## Ni(111) [Fm-3m]/CdSe(10-10) [P63mc] stack
r²SCAN+rVV10 results
minimum interfacial distance: 2.40 angstrom
interface dipole: 0.24 eV

## R-3c Ti2O3(11-20) on Pna21 BeSiN2(100)
r²SCAN+rVV10 results
minimum interfacial distance: 1.63 angstrom
interface dipole: -0.30 eV